Calculated properties

GGA-PBE gives Ba4TeS3 (space group Pm-3m) a cell volume V of 291.7 Å³ and a number of atoms in the cell of 8.

vdW-DF2 gives NbRh2Zn (space group P4/mmm) a cell volume V of 64.54 Å³ and a number of formula units Z of 1.

optB88-vdW predicts that Ga5P3Sb2 (space group R3m, rhombohedral) has a cell volume V (hexagonal axes) of 740.1 Å³ and a number of formula units Z of 3.

r²SCAN gives Mg2Zn3 (space group Cmce) a cell volume V of 350.4 Å³ and a number of formula units Z of 4.

LDA predicts that TiTa3Co8 (space group P3m1, trigonal) has a cell volume V (Z = 1) of 141.3 Å³ and a volume per atom of 11.78 Å³.

rev-vdW-DF2 gives AgAuNiBi (space group P3m1, trigonal) a cell volume V (Z = 1) of 77.78 Å³.

SevenNet-0 (machine-learned potential) predicts that RuCoCu4Al6 (space group P2/m, monoclinic) has a cell volume V (12 atoms) of 165.5 Å³ and a volume per atom of 13.79 Å³.

r2SCAN+rVV10+SOC predicts that LaInSe2 (space group R3m) has a cell volume V (hexagonal axes, Z = 3) of 378.5 Å³.

r²SCAN gives Ta4W3Pt (space group Pmmm, orthorhombic) a cell volume V of 134.0 Å³ and a number of atoms in the cell of 8.

r²SCAN predicts that Al4PN3 (space group P-43m, cubic) has a cell volume V of 100.6 Å³, a number of formula units Z of 1 and a volume per atom of 12.57 Å³.

r2SCAN+rVV10 gives C7H7BrO2 (space group P2_1, monoclinic) a cell volume V of 346.5 Å³ and a number of atoms in the cell of 34.

r²SCAN gives SnSi3Ge4 (space group P3m1) a cell volume V of 184.8 Å³ and a number of formula units Z of 1.

r²SCAN predicts that NaSrTiReO6 (space group P4mm, tetragonal) has a cell volume V (10 atoms) of 117.2 Å³.

r2SCAN+rVV10 predicts that CuGaTeS (space group Cc, monoclinic) has a cell volume V (Z = 4) of 357.6 Å³ and a volume per atom of 22.35 Å³.

PW91 gives In5AsSb4 (space group R3m) a cell volume V (hexagonal axes) of 1064 Å³, a number of formula units Z of 3 and a volume per atom of 35.47 Å³.

PET-OMat-S (machine-learned potential) predicts that Fe6GaTl (space group P4/mmm) has a cell volume V (Z = 1) of 105.8 Å³.